DFT results

- Fe₃Ti₂SiO₁₀ [P1]: r2SCAN+U bulk modulus 116 GPa
- Ni₉PtGe₂ [P4/mmm]: DFT-r2SCAN abs(m_spin) on Pt (SOC) 0.32 Bohr magnetons, net μ_spin (SOC) 3.71 μB per formula unit
- ZnBeS₂ [R3m], at T = 600 K: DFT-r2SCAN median phonon mean free path for heat conduction 47 nm, median group velocity of heat-carrying phonons 3.4 km/s, median lifetime of the phonons responsible for heat conduction 13 ps
- amorphous Ge72Si15Bi13 oxide: r2SCAN+rVV10 (remark: a learned potential made the glass; the cells have voids) mean Born charge of Bi 3.36 e, mean Born charge of Ge 3.33 e, mean Born charge of O -1.72 e, mean Born charge of Si 3.31 e